Calculated properties

Task: estimate the PBEsol, harmonic result for Al2BiSe4 (P4/nnc).
Answer: edge ratio ν$_{high}$/ν$_{low}$ of the lowest-frequency vibrational band gap calculated with PBEsol (1 if no gap opens) 1.4, PBEsol zero-point energy 32.5 meV atom⁻¹ and S$_{vib}$ (298 K, PBEsol) 254.8 J/(mol K)

Q: What does PBEsol, harmonic give for Hf$_2$N (P4$_2$/mnm)?
A: The edge ratio ν$_{high}$/ν$_{low}$ of the lowest-frequency vibrational band gap calculated with PBEsol (1 if no gap opens) is 2.2, the PBEsol zero-point energy is 49.2 meV atom⁻¹ and the S$_{vib}$ (298 K, PBEsol) is 82.2 J/(mol K).

Task: estimate the PBEsol, harmonic result for KSmO$_2$ (P6$_3$/mmc).
Answer: edge ratio ν$_{high}$/ν$_{low}$ of the lowest-frequency vibrational band gap calculated with PBEsol (1 if no gap opens) 1.03, PBEsol zero-point energy 44.6 meV atom⁻¹ and S$_{vib}$ (298 K, PBEsol) 106.8 J/(mol K)

Q: What does PBEsol, harmonic give for ZnTeO4 (P2/c) (element: Te)?
A: The edge ratio ν$_{high}$/ν$_{low}$ of the lowest-frequency vibrational band gap calculated with PBEsol (1 if no gap opens) is 1.02, the PBEsol zero-point energy is 67.7 meV atom⁻¹, the S$_{vib}$ (298 K, PBEsol) is 115.2 J/(mol K), the Te-projected mean phonon frequency from PBEsol is 239 cm⁻¹, the PBEsol ⟨F⟩ of Te is 641 N/m and the Te RMS thermal displacement per Cartesian direction at 0 K from PBEsol is 0.029 Å.

Q: What does PBEsol, harmonic give for Ca$_5$ZnO$_6$ (C2/m) (element: Zn)?
A: The edge ratio ν$_{high}$/ν$_{low}$ of the lowest-frequency vibrational band gap calculated with PBEsol (1 if no gap opens) is 1, the PBEsol zero-point energy is 51.7 meV atom⁻¹, the S$_{vib}$ (298 K, PBEsol) is 271 J/(mol K), the Zn-projected mean phonon frequency from PBEsol is 96 cm⁻¹, the PBEsol ⟨F⟩ of Zn is 57 N/m and the Zn RMS thermal displacement per Cartesian direction at 0 K from PBEsol is 0.0593 Å.

Q: What does PBEsol, harmonic give for ScCo (Pm-3m)?
A: The edge ratio ν$_{high}$/ν$_{low}$ of the lowest-frequency vibrational band gap calculated with PBEsol (1 if no gap opens) is 1, the PBEsol zero-point energy is 36.3 meV atom⁻¹ and the S$_{vib}$ (298 K, PBEsol) is 57.2 J/(mol K).

Q: What does PBEsol, harmonic give for monoclinic HfO2 (P21/c)?
A: The edge ratio ν$_{high}$/ν$_{low}$ of the lowest-frequency vibrational band gap calculated with PBEsol (1 if no gap opens) is 1, the PBEsol zero-point energy is 67.4 meV atom⁻¹, the S$_{vib}$ (298 K, PBEsol) is 57.0 J/(mol K) and the PBEsol harmonic phonon heat capacity per unit volume at 298 K is 2.752 MJ/(m³·K).
When it is measured, the standard entropy is 59.4 J/(mol K) (monoclinic, 298 K).

Task: estimate the PBEsol, harmonic result for WB (Pnma).
Answer: edge ratio ν$_{high}$/ν$_{low}$ of the lowest-frequency vibrational band gap calculated with PBEsol (1 if no gap opens) 2.28, PBEsol zero-point energy 67.4 meV atom⁻¹ and S$_{vib}$ (298 K, PBEsol) 42.4 J/(mol K)
Measurements on WB (tetragonal, I41/amd) find a standard entropy of 33.1 J/(mol K) (298 K).

Q: What does PBEsol, harmonic give for Co$_4$Be$_2$Ge$_3$ (R$\bar{3}$m)?
A: The edge ratio ν$_{high}$/ν$_{low}$ of the lowest-frequency vibrational band gap calculated with PBEsol (1 if no gap opens) is 1.29, the PBEsol zero-point energy is 46.7 meV atom⁻¹ and the S$_{vib}$ (298 K, PBEsol) is 216.9 J/(mol K).

Task: estimate the PBEsol, harmonic result for Hf$_4$NbGe$_4$ (Pnma) (element: Ge).
Answer: edge ratio ν$_{high}$/ν$_{low}$ of the lowest-frequency vibrational band gap calculated with PBEsol (1 if no gap opens) 1.05, PBEsol zero-point energy 30.4 meV atom⁻¹, S$_{vib}$ (298 K, PBEsol) 304.2 J/(mol K), Ge-projected mean phonon frequency from PBEsol 196 cm⁻¹, PBEsol ⟨F⟩ of Ge 179 N/m and Ge RMS thermal displacement per Cartesian direction at 0 K from PBEsol 0.037 Å

Q: What does PBEsol, harmonic give for MgO (Fm-3m)?
A: The edge ratio ν$_{high}$/ν$_{low}$ of the lowest-frequency vibrational band gap calculated with PBEsol (1 if no gap opens) is 1, the PBEsol zero-point energy is 72.2 meV atom⁻¹, the S$_{vib}$ (298 K, PBEsol) is 28.0 J/(mol K) and the PBEsol harmonic phonon heat capacity per unit volume at 298 K is 3.30 MJ/(m³·K).
As measured, MgO (Fm-3m) has a standard entropy of 6.44 cal/(mol K) (periclase, 298 K).

Q: What does PBEsol, harmonic give for β-Li2TiO3 (C2/c)?
A: The edge ratio ν$_{high}$/ν$_{low}$ of the lowest-frequency vibrational band gap calculated with PBEsol (1 if no gap opens) is 1, the PBEsol zero-point energy is 70.7 meV atom⁻¹, the S$_{vib}$ (298 K, PBEsol) is 94.8 J/(mol K) and the PBEsol harmonic phonon heat capacity per unit volume at 298 K is 3.56 MJ/(m³·K).
Experimentally, it has a standard entropy of 21.93 cal/(mol K) (298 K).